First-principles data

According to DFT (r2SCAN), TiPtPd2 (P4/mmm) has a cell volume (4 atoms) of 59.58 Å³.
According to r2SCAN+rVV10, spinel Y2CdSe4 (Fd-3m, no. 227) has a cell volume of 1594 Å³ and a number of formula units Z of 8.
According to MACE-MPA-0 (machine-learned potential), NiCu5 (P4/mmm) has a cell volume of 71.13 Å³ and a number of atoms in the cell of 6.
At the hybrid DFT (HSE06) level, HfRu4Pt (F-43m, no. 216) shows a cell volume (Z = 4) of 365.0 Å³.
According to PET-OMat-S (machine-learned potential), Cd2PtSn (Cmc21, no. 36) has a cell volume (Z = 4) of 345.6 Å³.
At the HSEsol level, LiBaYP2 (I-4m2, no. 119) shows a cell volume of 251.0 Å³, a number of formula units Z of 2 and a volume per atom of 25.10 Å³.
According to rev-vdW-DF2, Pb2SSe (Amm2) has a cell volume of 217.7 Å³ and a number of formula units Z of 2.
At the HSE06+D3 level, CuInSi2P4 (I-42m, no. 121) shows a cell volume of 302.1 Å³, a number of formula units Z of 2 and a volume per atom of 18.88 Å³.
According to WC, Co (Fm-3m) has a cell volume (4 atoms) of 42.17 Å³ and a volume per atom of 10.54 Å³.
At the PET-OMat-S (machine-learned potential) level, CaIn2Sb (P4/mmm) (remark: doubtful: it relaxed to a cell whose proportions differ from the given one's by over 8%) shows a cell volume of 110.7 Å³ and a number of atoms in the cell of 4.
At the DFT-LDA level, NaTa7Sn2C6 (R3m) shows a cell volume (hexagonal axes) of 639.8 Å³, a number of atoms in the cell of 48 and a volume per atom of 13.33 Å³.
At the r2SCAN+rVV10 level, SnGeP4N8 (Pc, no. 7) shows a cell volume of 346.4 Å³ and a number of formula units Z of 2.